First-principles data

Au5In (R32), (0001) surface by r2SCAN meta-GGA → surface energy 0.74 J m⁻²
WVN (P3m1, trigonal) by MACE-MPA-0 (machine-learned potential) → lowest optical-branch frequency at the BZ center (negative for an imaginary mode) 89.91 1/cm
MgZnPb2Br8 (C2/m), -4.5% uniaxial strain along [010], other dimensions held by r2SCAN+D3(BJ) → lowest optical-branch frequency at the BZ center (negative for an imaginary mode) 28.90 1/cm
LaCdGa2Al (I-4m2) by DFT (PBEsol) → lowest optical-branch frequency at the BZ center (negative for an imaginary mode) 54.56 1/cm, e-ph resistivity at 300 K (I ∥ ab) 32.66 micro-ohm cm, phonon-limited resistivity along the c axis at 300 K 24.79 micro-ohm cm, λ_ep 0.413, mean free path of electrons at 300 K 6.704 nm
ordered Mg0.5Zn0.5Se (Pmn21, orthorhombic) by MS2 → computed energy gap 2.32 eV
Ba2MnPdO6 (R-3m, rhombohedral) by r2SCAN+U → energy above the ground-state hull 52 meV atom⁻¹, ρ_calc 6.61 g cm⁻³
trigonal CaMg2Sb2(0001) contacted by cubic SrMg(110) by r2SCAN+rVV10 with HSE06 band edges (remark: this method failed a lab check: a barrier's change between two metals on one substrate) → n-SBH 0.13 eV, p-SBH 1.05 eV
KLi2AsS4 (I-42m, tetragonal) by r2SCAN meta-GGA → avg. Bader vol. (K) 19.9 Å3, avg. Bader vol. (Li) 4.1 Å3, avg. Bader vol. (As) 14.0 Å3, avg. Bader vol. (S) 34.3 Å3
Zr2S3 (R-3) by r2SCAN+rVV10, from the Fermi surface → mean intraband plasma frequency 3.00 eV
MgHg2Se3 (Imm2, orthorhombic) by r2SCAN meta-GGA → ε_elec from r2SCAN 8.19
La7BiSb2N2 (I4/mmm, tetragonal) by r2SCAN+rVV10 → electric field gradient V_zz at Bi -1.74 ×10²¹ V/m², η of the EFG at Bi 0.00, unsigned quadrupole coupling constant (QCC) of Bi 17.7 MHz, highest-frequency Bi NQR line 2.95 MHz, electric field gradient V_zz at Sb -6.75 ×10²¹ V/m², η of the EFG at Sb 0.00
HfNbO4 (I-4m2, tetragonal), at a pressure of 4 GPa by AM05 → cell volume per atom 13.1 Å³ per atom
Sc5SeS5 (C2/m), neutral Se vacancy, Se-rich by r2SCAN meta-GGA → defect formation energy without geometry optimisation 3.97 eV, change in total magnetic moment 0.0 μB
Li3Pb2PaSe6 (C2/m, monoclinic) by HSE06 hybrid DFT → computed direct gap E_g^dir 2.08 eV, computed band gap including spin-orbit coupling 1.83 eV, computed E_g^dir (with SOC) 1.90 eV
Sr3Nb2O7 (1 0 3) (I4/mmm, tetragonal), half a layer of O termination above Sr by r2SCAN meta-GGA → tensile surface stress τ averaged over in-plane directions 0.6 N/m
ScNi (Pm-3m, cubic) by r2SCAN meta-GGA → highest phonon energy ħω_max 36 meV
ordered AlP0.6As0.4 (R3m, rhombohedral), (0001) biaxial strain, ε = +1.2% by r2SCAN-L → cell volume per atom 21.7 Å³ per atom
CsRb5ZnFeO5 (Cm, monoclinic) by HSE06 hybrid DFT → computed energy gap 2.42 eV
2H-vanadium ditelluride by r2SCAN + spin-orbit coupling → V orbital magnetic moment (spin quantization axis along c) -0.009 μB
In2MoO4(TeO3)2 (P21/c, monoclinic), Sb substitutional on Te, crystallographic site 4e, x/a = 0.19, y/b = 0.19, z/c = 0.47 by r2SCAN+rVV10 with HSE06 band edges → (+1/-1) level relative to the valence band maximum 1.99 eV, (+1/-1) level's depth below the conduction band minimum 1.93 eV
α-calcium pentafluoroaluminate, O substitutional on F, crystallographic site 4e, x/a = 0, y/b = 0.06, z/c = 0.25 by r2SCAN with HSE06 band edges → no-phonon line energy for electron trapping by the defect in charge state 0 5.55 eV, reorganisation energy λ for electron capture by a centre of charge 0 2.21 eV, average phonon energy ⟨ħω⟩ for electron trapping at a defect of charge 0 60 meV, lower limit on the Huang–Rhys factor for electron capture by a center of charge 0 36.7, classical energy barrier to non-radiative electron capture by the defect in charge state 0 1.26 eV, emission peak energy for radiative electron capture in charge state 0 3.34 eV
ZrSe (P4/nmm, tetragonal) by DFT (PBEsol) (remark: without LO-TO splitting) → highest phonon wavenumber at q = 0 (without LO–TO splitting) 219 1/cm
CsNaMg2SbAs (Imm2) by DFT-LDA → directionally averaged hole effective mass (harmonic mean) 0.521 m0, CsNaMg2Sb2–CsNaMg2As2 mixing energy (P4mm endmembers as reference) 7.796 meV atom⁻¹
Ba5Nb2O10 (Cmc21, orthorhombic) by r2SCAN meta-GGA → band gap pressure coefficient -53.2 meV/GPa, computed change in band gap per unit volumetric strain 3.68 eV, computed dE_g^dir/d ln V 3.13 eV, modulus of hydrostatic compression 69.2 GPa